formula; symmetry; functional; result
rhombohedral Nb₆YKBr₁₈; #146; r2SCAN+rVV10; "K 3p orbital occupancy per atom 6.0; centre of gravity of the occupied K 3p states with respect to the top of the valence band -14.32 eV; Y 4d orbital occupancy per atom 1.6; Nb 4d orbital occupancy per atom 4.0; centre of gravity of the occupied Nb 4d states with respect to the top of the valence band -2.82 eV; Br 4p orbital occupancy per atom 5.3"
tetragonal GaPt₄Sb; #123; r2SCAN; "Pt 5d orbital occupancy per atom 9.0; DOS-weighted average of E − E_F over occupied Pt 5d states -3.35 eV; Ga 4s orbital occupancy per atom 1.2; DOS-weighted average of E − E_F over occupied Ga 4s states -7.68 eV; Ga 4p orbital occupancy per atom 2.3; DOS-weighted average of E − E_F over occupied Ga 4p states -4.30 eV"
cubic BiInAg₄; #216; r2SCAN; "Ag 4d orbital occupancy per atom 9.8; DOS-weighted average of E − E_F over occupied Ag 4d states -4.80 eV; In 5s orbital occupancy per atom 1.6; DOS-weighted average of E − E_F over occupied In 5s states -4.75 eV; In 5p orbital occupancy per atom 2.0; DOS-weighted average of E − E_F over occupied In 5p states -3.29 eV"
rock-salt TmAs; -; r2SCAN; "Tm 5d orbital occupancy per atom 2.0; As 4s orbital occupancy per atom 1.5; DOS-weighted average of E − E_F over occupied As 4s states -10.54 eV; As 4p orbital occupancy per atom 4.0; DOS-weighted average of E − E_F over occupied As 4p states -2.44 eV"
tetragonal AgLaSe₂; #113; r2SCAN+rVV10; "Ag 4d orbital occupancy per atom 9.8; centre of gravity of the occupied Ag 4d states with respect to the top of the valence band -3.49 eV; La 5d orbital occupancy per atom 1.8; La 4f orbital occupancy per atom 0.2; centre of gravity of the occupied La 4f states with respect to the top of the valence band -1.34 eV; Se 4p orbital occupancy per atom 4.7"
triclinic BaLa₂TeO₈; #2; r2SCAN; "Ba 5p orbital occupancy per atom 5.9; centre of gravity of the occupied Ba 5p states with respect to the top of the valence band -11.30 eV; La 5d orbital occupancy per atom 1.1; centre of gravity of the occupied La 5d states with respect to the top of the valence band -2.83 eV; La 4f orbital occupancy per atom 0.2; centre of gravity of the occupied La 4f states with respect to the top of the valence band -1.93 eV"
triclinic PuK₄O₄; #2; r2SCAN+rVV10; "K 3p orbital occupancy per atom 5.9; centre of gravity of the occupied K 3p states with respect to the top of the valence band -14.99 eV; Pu 6d orbital occupancy per atom 1.5; centre of gravity of the occupied Pu 6d states with respect to the top of the valence band -4.65 eV; Pu 5f orbital occupancy per atom 4.8; centre of gravity of the occupied Pu 5f states with respect to the top of the valence band -2.51 eV"
triclinic OsCoYb₂O₆; #2; r2SCAN+U; "Yb 5d orbital occupancy per atom 1.0; DOS-weighted average of E − E_F over occupied Yb 5d states -5.49 eV; Yb 4f orbital occupancy per atom 13.5; DOS-weighted average of E − E_F over occupied Yb 4f states -1.16 eV; Co 3d orbital occupancy per atom 7.2; DOS-weighted average of E − E_F over occupied Co 3d states -4.18 eV"
C15H15NO4; P-1; r2SCAN+rVV10; "N 2p orbital occupancy per atom 3.5; centre of gravity of the occupied N 2p states with respect to the top of the valence band -4.21 eV"
rhombohedral Nb₃ScCa₄N₈; #166; r2SCAN; "Sc 3d orbital occupancy per atom 1.4; DOS-weighted average of E − E_F over occupied Sc 3d states -3.88 eV; Nb 4d orbital occupancy per atom 3.1; DOS-weighted average of E − E_F over occupied Nb 4d states -4.58 eV; N 2p orbital occupancy per atom 4.4; DOS-weighted average of E − E_F over occupied N 2p states -3.97 eV"
Sc8InAl2; Immm; r2SCAN; "Sc 3d orbital occupancy per atom 1.8; DOS-weighted average of E − E_F over occupied Sc 3d states -1.07 eV; In 5s orbital occupancy per atom 1.2; DOS-weighted average of E − E_F over occupied In 5s states -5.98 eV; In 5p orbital occupancy per atom 3.0; DOS-weighted average of E − E_F over occupied In 5p states -1.93 eV"
monoclinic GaAu₃Ag; #11; r2SCAN; "Ga 4p orbital occupancy per atom 2.3; DOS-weighted average of E − E_F over occupied Ga 4p states -4.47 eV"
hexagonal Mn₆HfSi₆; #191; r2SCAN; "Hf 5d orbital occupancy per atom 3.3; DOS-weighted average of E − E_F over occupied Hf 5d states -3.23 eV; Mn 3d orbital occupancy per atom 6.0; DOS-weighted average of E − E_F over occupied Mn 3d states -2.30 eV; Si 3p orbital occupancy per atom 2.9; DOS-weighted average of E − E_F over occupied Si 3p states -4.10 eV"
orthorhombic Ru₂BiO₇; #24; r2SCAN; "O 2p orbital occupancy per atom 4.8; DOS-weighted average of E − E_F over occupied O 2p states -3.70 eV"
hexagonal BiLa₂As; #194; r2SCAN+rVV10; "La 5d orbital occupancy per atom 1.9; La 4f orbital occupancy per atom 0.2; DOS-weighted average of E − E_F over occupied La 4f states -1.33 eV; Bi 6s orbital occupancy per atom 1.6; DOS-weighted average of E − E_F over occupied Bi 6s states -9.97 eV; Bi 6p orbital occupancy per atom 3.7"
SnV3O8; Cm; r2SCAN+U; "Sn 5s orbital occupancy per atom 0.6; centre of gravity of the occupied Sn 5s states with respect to the top of the valence band -8.55 eV; Sn 5p orbital occupancy per atom 0.8; centre of gravity of the occupied Sn 5p states with respect to the top of the valence band -6.18 eV; V 3d orbital occupancy per atom 2.9; centre of gravity of the occupied V 3d states with respect to the top of the valence band -3.76 eV"